DFT results

compound  space group  functional  result
MgZrN₂  R3̄m  r2SCAN  elastic shear modulus 134 GPa; modulus of elasticity 325 GPa
SrLa₄Zn₅  P4/mmm  r2SCAN  elastic shear modulus 25.7 GPa; modulus of elasticity 64.6 GPa; Poisson's ratio ν 0.26; ρ_calc 5.97 g/cm3; K 44.0 GPa; elastic anisotropy (universal index) 0.42
Ba3ScRu2O9  P-3m1  r2SCAN  elastic shear modulus 99.5 GPa; modulus of elasticity 249 GPa; Poisson's ratio ν 0.25; ρ_calc 6.69 g/cm3; K 167 GPa; elastic anisotropy (universal index) 0.02
ZrMnSb₂  P3̄m1  r2SCAN  elastic shear modulus 44.5 GPa; modulus of elasticity 110 GPa; Poisson's ratio ν 0.24; ρ_calc 6.87 g/cm3; K 68.9 GPa; elastic anisotropy (universal index) 0.84
TaW₂B₄  Immm  r2SCAN  elastic shear modulus 219 GPa; modulus of elasticity 543 GPa
Sr₃PdIn₃Ge₂  P6̄2m  r2SCAN  elastic shear modulus 34.0 GPa; modulus of elasticity 83.7 GPa; Poisson's ratio ν 0.23; ρ_calc 6.20 g/cm3; K 51.2 GPa; elastic anisotropy (universal index) 0.31
CaTaO₂N  Pmc2₁  r2SCAN  elastic shear modulus 106 GPa; modulus of elasticity 263 GPa
Na₂Ti₂O₅  Ima2  r2SCAN  elastic shear modulus 43 GPa; modulus of elasticity 111 GPa
Ba₁₆Sc₇TiMo₈O₄₈  Fmm2  r2SCAN+U  elastic shear modulus 93 GPa; modulus of elasticity 233 GPa
Sr3LaAl8  R3m  r2SCAN  elastic shear modulus 42.9 GPa; modulus of elasticity 103 GPa; Poisson's ratio ν 0.20; ρ_calc 3.69 g/cm3; K 56.2 GPa; elastic anisotropy (universal index) 0.00
BeZnSi2As4  I-4  r2SCAN  elastic shear modulus 55.6 GPa; modulus of elasticity 135 GPa; Poisson's ratio ν 0.22; ρ_calc 4.43 g/cm3; K 80.2 GPa; elastic anisotropy (universal index) 0.38
BaZr₃O₄F₆  Fm3̄m  r2SCAN  elastic shear modulus 71.2 GPa; modulus of elasticity 187 GPa; Poisson's ratio ν 0.31; ρ_calc 5.83 g/cm3; K 167 GPa; elastic anisotropy (universal index) 0.07
ordered SrMg₀.₅Zn₀.₅Pd  Ibam  r2SCAN  elastic shear modulus 18.8 GPa; modulus of elasticity 48.8 GPa; Poisson's ratio ν 0.30; ρ_calc 5.40 g/cm3; K 40.3 GPa; elastic anisotropy (universal index) 1.2
MnCr2GeS6  R3  r2SCAN  elastic shear modulus 51.6 GPa; modulus of elasticity 130 GPa; Poisson's ratio ν 0.26; ρ_calc 3.97 g/cm3; K 91.6 GPa; elastic anisotropy (universal index) 0.16
Cs₂NaMn(CN)₆  P2₁/c  r2SCAN  elastic shear modulus 7.1 GPa; modulus of elasticity 19.1 GPa; Poisson's ratio ν 0.34; ρ_calc 2.59 g/cm3; K 19.8 GPa; elastic anisotropy (universal index) 1.3
C₆H₁₁Cl₁₃N₂Zn₆  C2  r2SCAN+rVV10  elastic shear modulus 5.7 GPa; modulus of elasticity 14.8 GPa; Poisson's ratio ν 0.31; ρ_calc 2.53 g/cm3; K 12.8 GPa; elastic anisotropy (universal index) 0.59